* YNbN₂ (P6₃/mmc): mBEEF E_form -1.6 eV/atom
* α-B2O3 (P3121): r2SCAN meta-GGA high-frequency dielectric constant 2.69, frequency of the lowest-lying optical mode 123 cm-1, maximum phonon frequency ω_max at Γ (with NAC) 1588 cm-1, Pekar factor 1/ε_∞ − 1/ε_0 0.167
* RbAg₃S₂ (C2/m), p-type conduction: r2SCAN with spin–orbit coupling (remark: The undoped crystal's own electrons and holes change the coefficient by 10 μV/K or more up to 10¹⁸ per cm³ at 600 K and up to 10¹⁹ at 900 K, and the second set's often at heavier doping and lower temperature too. Those values, of which some even have their sign reversed, hang on the gap, and on giving electrons and holes the same relaxation time. r2SCAN usually makes a gap too narrow. HSE06 gives these bands a gap of 1.15 eV) thermopower S with 1e+19 carriers/cm³ at 900 K 362 μV K⁻¹, thermopower S with 1e+20 carriers/cm³ at 900 K 316 μV K⁻¹
* Sr₃MoO₆(213̄4) surface (R3̄): r2SCAN meta-GGA surface ionisation energy 4.0 eV